First-principles data

Crystal; Space group; Case; Method; Result
4H-zinc monosulfide; -; -; full matrix elements in PBEsol, on HSE06's bands; μn computed using full matrix elements 470 cm²/Vs
AgMg₂AlTe₄; I4̄2m; -; full matrix elements in PBEsol, on HSE06's bands; μn computed using full matrix elements 630 cm²/Vs
zinc-blende cadmium(II) telluride; F4̄3m; carriers: both; full matrix elements in PBEsol, on HSE06's bands; "μn computed using full matrix elements 1700 cm²/Vs; mobility of holes computed using the full matrix elements 97 cm²/Vs"
BaCu₂O₂; I4₁/amd; -; full matrix elements in PBEsol, on HSE06's bands; "μn computed using full matrix elements 59 cm²/Vs; mobility of holes computed using the full matrix elements 6 cm²/Vs"